{"formula": "ZnAs2", "sg": "Pna21", "xc": "r²SCAN", "theoretical density [g/cc]": 5.11, "energy relative to the most stable decomposition products [meV atom⁻¹]": 6, "cohesion energy [eV/atom]": 2.62, "experiment": "ZnAs2 (orthorhombic): density = 5.08 g/cm³"}
{"formula": "cesium chromium tribromide", "sg": "C2/c", "xc": "GGA-PBE", "theoretical density [g/cc]": 4.07, "energy relative to the most stable decomposition products [meV atom⁻¹]": 55, "cohesion energy [eV/atom]": 2.95}
{"formula": "PdSO4", "sg": "C2/c", "xc": "r²SCAN", "theoretical density [g/cc]": 3.95, "energy relative to the most stable decomposition products [meV atom⁻¹]": 9, "cohesion energy [eV/atom]": 4.13}
{"formula": "Ti2PtCu", "sg": "I4/mmm", "xc": "r²SCAN", "theoretical density [g/cc]": 9.95, "energy relative to the most stable decomposition products [meV atom⁻¹]": 67, "cohesion energy [eV/atom]": 5.27, "DOS(EF) [per eV per atom]": 0.86}